CaFe3O4 in Pm-3m, no. 221, parallel (FM) spin order / HSE / net moment 1.5 μB/atom
CuPSe3 in C2/m / r2SCAN+rVV10 / bulk over shear modulus 1.93 / longitudinal sound speed 3.10 km/s / transverse sound speed 1.72 km/s / mean sound speed 1.91 km/s / Debye temperature 202 K / minimum lattice thermal conductivity 0.46 W/(m K)
TiAl in I41/amd, no. 141 / r²SCAN / quadrupole coupling size (Al) 6.49 MHz / highest NQR line (Al) 1.95 MHz
non-crystalline hafnium zirconium lanthanum oxynitride (Hf0.39Zr0.36La0.25O1.711N0.109) / r2SCAN+rVV10 (remark: a learned potential made the glass; this method failed its lab check; its conductivities tend to be low) / Allen-Feldman thermal conductivity at 300 K 0.800 W/(m K) / thermal diffusivity at 300 K 0.338 mm²/s
alpha-Al2O3 in R-3c, vacancy of O next to a vacancy of O / HSE (remark: v_O–v_O(-4) may not be converged; the host may rearrange around v_O–v_O(-4)) / transition level above valence band (-2/-4) 8.09 eV / transition level below conduction band (-2/-4) 0.01 eV
ScVAl in Imma, no. 74 / r²SCAN / log moment slope with log volume 1.28 / hydrostatic bulk modulus 90.8 GPa
PtSnTe in Pca21, no. 29 / r2SCAN with HSE06 band edges / p type limit above valence band -0.36 eV / n type limit below conduction band -0.96 eV
MgZnO2 in Pmc21 / r²SCAN (remark: signs depend on the cell's orientation) / electrons' part of the Pockels coefficient (r33) -1.99 pm/V / electrons' part of the Pockels coefficient (r23) 0.60 pm/V / electrons' part of the Pockels coefficient (r13) 0.59 pm/V / electrons' part of the Pockels coefficient (r42) 0.58 pm/V / electrons' part of the Pockels coefficient (r51) 0.59 pm/V
Co2Al2Ge in P-3m1 / r²SCAN / quadrupole coupling size (Al) 8.51 MHz / highest NQR line (Al) 2.55 MHz / field gradient Vzz (Ge) 14.9 ×10²¹ V/m² / field gradient's asymmetry (Ge) 0.00 / quadrupole coupling size (Ge) 70.5 MHz / highest NQR line (Ge) 11.8 MHz
CsCmSiS4 in Pnma, no. 62 / r2SCAN+rVV10 / electrons per atom (filled shells, S 3p) 4.7 / band centre from the valence band top (filled shells, S 3p) -1.88 eV
Rb3Bi2Br3Cl6 in P321, no. 150 / HSE / computed least direct gap 3.70 eV / computed band gap with spin-orbit coupling 2.53 eV / computed least direct gap with spin-orbit coupling 2.71 eV
VIrSn in F-43m / r²SCAN / electron Frohlich coupling 0.198 / electron polaron binding 6.1 meV / electron polaron mass 0.47 m_e / hole Frohlich coupling 0.283 / hole polaron binding 8.7 meV / hole polaron mass 1.1 m_e